DFT results

With r2SCAN+rVV10, we obtain for monoclinic Cd1 Cl5 Tl1 Zn1 (C2/c, monoclinic) a magnitude of the Zn quadrupole coupling constant of 4.07 MHz and a highest pure quadrupole resonance frequency of zinc of 1.17 MHz.